Simulation summary

Formula  Space group  System  Method  Remark  Result
ordered K0.5Na0.5ZnSb  P-3m1, #164  -  HSE06  -  calculated minimum vertical band gap 1.456 eV
iron palladium telluride FePd5Te  P4/mmm, #123  -  r²SCAN  metallic, and in good metals electrons carry most of the heat  B/G ratio 2.94; vl 4.55 km/s; vt 2.20 km/s; mean acoustic wave velocity 2.47 km/s; characteristic Debye temperature Θ 288 K; minimum lattice thermal conductivity κ_min 0.76 W/(m K)
Mn3Al10 intermetallic  P63/mmc, #194  Zn(Mn) center, 1 out of 6  PBEsol+DMFT  -  largest paramagnetic-state d-shell local moment at long times 0.789 μB; largest instantaneous d-shell magnetic moment 2.049 μB
cerium tritelluride  Cmcm, #63  -  r2SCAN+rVV10  -  magnetic moment per atom 0.20 μB per atom
a-Si0.8Ta0.2O2.1/InGaAs2 interface  -  -  r2SCAN with hybrid band edges  a learned potential made the glass; this method failed its lab check  conduction band step from InGaAs2 to Si0.8Ta0.2O2.1 3.354 eV; valence band step from Si0.8Ta0.2O2.1 to InGaAs2 4.369 eV
Sc4GaAsTe2  P2/m, #10  -  r²SCAN  -  elastic stiffness C11 126 GPa; elastic stiffness C12 43.0 GPa; elastic stiffness C13 45.4 GPa; elastic stiffness C22 115 GPa; elastic stiffness C23 54.6 GPa; elastic stiffness C33 116 GPa
K2CuP2O7  Pnma  -  r2SCAN+U  -  copper electric field gradient (Vzz) -15.8 ×10²¹ V/m²; electric field gradient asymmetry η at the copper nucleus 0.07; size of the Cu NMR quadrupolar coupling CQ 83.9 MHz; position of the highest-frequency peak in the copper NQR spectrum 42.0 MHz
Y2AuAl intermetallic  P4/mmm, #123  -  r²SCAN  -  4d-projected local density of states at the Fermi level per eV per yttrium atom 0.76; 5d-projected local density of states at the Fermi level per eV per gold atom 0.17; 3p-projected local density of states at the Fermi level per eV per aluminum atom 0.54
lithium calcium protactinium selenide Li3Ca2PaSe6  C2/m, #12  -  r²SCAN  -  E_hull 0.0 meV/atom; energy of cohesion 4.33 eV atom⁻¹; calculated density 4.70 g/cm³; formation enthalpy with spin-orbit coupling -1.798 eV atom⁻¹
α-quartz silicon(IV) oxide  -  V(O)–C(Si) center  HSE06  C_Si–v_O(+2) may not be converged  binding energy Eb for p-type limit, EF = Ev (isolated defects minus complex) 2.45 eV
orthorhombic Cu2GeTe3(010) on top of cubic MgSc2S4(110)  -  -  r2SCAN+rVV10  -  minimum atom–atom distance between film and substrate 2.29 Å; interfacial dipole shift -0.0980 eV
K2SiSe3  C2/m, #12  -  r2SCAN+rVV10  -  effective mass of electrons 0.80 m_0